Calculated properties

r2SCAN predicts that SrBiOsO₆ (P3̄1c) has a calculated E_gap of 0.00 eV. HSE06 predicts that Sr₂GdRuO₆ (P2₁/c) has a calculated E_gap of 2.36 eV. GW (G0W0 from r2SCAN) predicts that C₁₀H₂F₄O₂S (P1̄) (P = 2 GPa) has a calculated E_gap of 5.40 eV. HSE06 predicts that Ti₃MoSi₄ (Pmmm) ((001) plane strained biaxially by +1.5%) has a calculated E_gap of 0.00 eV. r2SCAN gives C₁₈H₁₂P₄ (P1̄) (P = 3 GPa) a calculated E_gap of 0.45 eV. DD-r2SCANH gives Cs₂PdF₃I (Amm2) a calculated E_gap of 4.11 eV. r2SCAN+rVV10 gives Tl₂Np₂TiSe₆ (C2/m) a calculated E_gap of 0.00 eV. HSE06 gives AgSbS2 (P21/m) a calculated E_gap of 1.43 eV. Experiment gives AgSbS2 (phase not stated) a band gap of 1.72 eV. r2SCAN+rVV10 gives MgInAlTe₄ (I4̄) a calculated E_gap of 1.75 eV. HSE06 gives Ag₂S (Cmcm) a calculated E_gap of 2.09 eV. In experiments on Ag2S (P21/c), the band gap is 0.9 eV (300 K). HSE06 predicts that KAl3Si3O10(OH)2 (Cc) has a calculated E_gap of 6.70 eV. HSE06 gives ScPt₂Zn (I4/mmm) (-1.5% strain applied along the [100] axis) a calculated E_gap of 0.00 eV. r2SCAN+U predicts that NiPdUO₆ (P4₂nm) has a calculated E_gap of 1.37 eV. HSE06 predicts that MgCdSnS₃ (P3m1) has a calculated E_gap of 1.23 eV. HSE06 predicts that Cs₂VCl₄ (I4/mmm) has a calculated E_gap of 4.07 eV. PBEsol gives Al3Ga3N5As (P3m1) a calculated E_gap of 0.00 eV.